First-principles data

δ-tungsten mononitride, (10-11)-oriented surface, terminated by N over W and, on the other side, terminated by W over N by DFT-r2SCAN -> mean surface energy 1.57 J/m², mean tensile surface stress averaged over directions 4.7 N/m
BiInSe2 (R3m) by HSE06 with spin–orbit coupling -> undoped conductivity over relaxation time (300 K) 0.049 ×10¹⁸ per Ω m s, undoped conductivity over relaxation time (600 K) 0.70 ×10¹⁸ per Ω m s, undoped conductivity over relaxation time (900 K) 2.5 ×10¹⁸ per Ω m s
Mg2TiO4 (magnesium orthotitanate) (P-3m1) by DFT-PBEsol -> volume 11 Å³/atom
Ge2Nb2Ru3 (R3m) by DFT-r2SCAN -> mean phonon frequency (Nb) 193 cm-1, mean phonon frequency (Ru) 190 cm-1, mean phonon frequency (Ge) 180 cm-1
Mo3Ir (Pm-3n), (310) surface by DFT-r2SCAN -> surface energy 3.0 J/m2
FeNi2Rh (P4/mmm) by PET-OMat-S (machine-learned potential) -> elastic constant C44 127.6 GPa, Poisson's ratio (Hill average) 0.280, longitudinal speed of sound in a polycrystal 5.544 km/s, transverse speed of sound in a polycrystal 3.063 km/s, elastic Debye temperature 442.9 K
As5Ga18O42P (P1) by r²SCANh -> volume 11 Å³/atom
Hf5Sc5Si6 (Amm2) by r²SCAN, with faces that a learned potential relaxed and DFT didn't -> formation energy of a 5 nm particle, from slabs that a learned potential relaxed and DFT didn't -0.491 eV per atom
IrPdPt6 (P4/mmm) by DFT-r2SCAN -> interband ε2 (0.5 eV) 215, interband ε2 (0.75 eV) 122, interband ε2 (1 eV) 67, interband ε2 (1.25 eV) 45, interband ε2 (1.5 eV) 34, interband ε2 (2 eV) 23
F8In2Zn3 (C2/m) by r²SCAN+rVV10 -> nearest neighbours (Zn–F) 2.01 Å, nearest neighbours (In–F) 2.36 Å
Al4Ir3La2Pt (P-4m2) by DFT-r2SCAN -> states at the Fermi level 0.53 per eV per atom
H as an interstitial at the interface of Pt(001) on GaAs(001), 1.56×10¹⁴ per cm² by DFT-HSE06 (remark: an idealized interface; the same calculation in r2SCAN failed its lab check on Si and Ge) -> electron barrier 0.84 eV, hole barrier 0.51 eV
CsZnPS4 (P21/m) by r²SCAN+rVV10 -> electron density of states mass 2.7 m_e, effective density of conduction states at 300 K 1.1e+20 per cm³, distance to the next conduction band 0.18 eV, hole mass 1.5 m_e, hole density of states mass 1.7 m_e, effective density of valence states at 300 K 5.4e+19 per cm³
MoO7SeZn2 (P21) by DFT-r2SCAN (remark: signs depend on the cell's orientation) -> second-harmonic coefficient (d16) -1.10 pm/V, second-harmonic coefficient (d23) -0.80 pm/V, second-harmonic coefficient (d22) 0.30 pm/V, second-harmonic coefficient (d14) 0.30 pm/V
GaMoO3 (C2/c), (110)-oriented surface, film thickness 13.4 Å by PET-OMat-S (machine-learned potential) (remark: not the ground state) -> surface energy 1.1 J/m2
Ir2La5Rh (Cmcm) by DFT-r2SCAN -> mean Bader charge (La) 1.19 e, mean Bader charge (Rh) -1.81 e, mean Bader charge (Ir) -2.06 e
KB3H8 (potassium octahydrotriborate) (Cmcm) by DFT-r2SCAN (remark: has imaginary modes; without LO-TO splitting) -> top optical phonon 2560 cm-1
Ag5Mg4Zr (P4/mmm) by WC -> density of states within about 0.2 eV of the Fermi level 0.483 states/eV per atom
NaBO2 (R-3c) by DFT-HSE06 -> calculated least direct gap 6.04 eV, calculated band gap with spin-orbit coupling 6.04 eV
CdGaPS (R3m), H interstitial (H_i), at the allowed chemical potentials that minimize its formation energy by r²SCAN with HSE06 band edges -> formation energy with Fermi level at valence band top (charge +1) 0.37 eV, formation energy with Fermi level at valence band top (charge -1) 3.67 eV
CdZn3S4 (P-43m), Cr on Zn's site by r²SCAN with HSE06 band edges (remark: further charges may be stable) -> emission width at 300 K (electron capture at charge +1) 0.36 eV
C4FeO4 (Ibam), at the lattice parameters of RuC4O4 by CAM-B3LYP -> calculated smallest direct gap 5.551 eV
NbO2 (niobium dioxide) (I41/amd), (103)-oriented surface, terminated by NbO over O by DFT-r2SCAN -> work function 2.8 eV
LaEu2Pt3Pb3 (Amm2) by DFT-r2SCAN -> electrons per atom (filled shells, La 5d) 2.1, band centre from the Fermi level (filled shells, La 5d) -2.67 eV, electrons per atom (filled shells, La 4f) 0.2, band centre from the Fermi level (filled shells, La 4f) -1.99 eV, electrons per atom (filled shells, Eu 5d) 1.7, band centre from the Fermi level (filled shells, Eu 5d) -3.02 eV
IrTiY (P4/nmm) by DFT-r2SCAN -> interband ε2 (0.5 eV) 49, interband ε2 (0.75 eV) 17, interband ε2 (1 eV) 14, interband ε2 (1.25 eV) 16, interband ε2 (1.5 eV) 23, interband ε2 (2 eV) 14
BiOI (001)/SrBi2Ta2O9 (100) by r²SCAN+rVV10 -> shortest distance across 3.34 Å, interface dipole -0.457 eV
AuNpS3Tl (Cmcm) by DFT-r2SCAN -> volume 26 Å³/atom
Al2LaO6Y (R-3) by DFT-PBEsol -> elastic constant C13 71.64 GPa, elastic constant C33 263.3 GPa, elastic constant C44 45.87 GPa, Poisson's ratio (Hill average) 0.297, longitudinal speed of sound in a polycrystal 7.119 km/s, transverse speed of sound in a polycrystal 3.822 km/s
CoLa2TeZn (P4/mmm) by r²SCAN+rVV10 -> elastic constant (C11) 94.8 GPa, elastic constant (C12) 49.4 GPa, elastic constant (C13) 34.3 GPa, elastic constant (C33) 161 GPa, elastic constant (C44) 30.1 GPa, elastic constant (C66) 34.8 GPa
AgF8GaNi2 (Cmmm) by r²SCAN+U -> mean electron mass 0.50 m_e
ScIn2AlN4 (R3m), Ge substituting for Al, 1 in 4 by DFT-PBEsol -> substitution energy 3.5 eV
Cu2SiS3 (010)/CdTe (110) heterojunction by r²SCAN+rVV10 with HSE06 band edges -> valence offset (film less substrate) 0.00 eV, conduction offset (film less substrate) 1.21 eV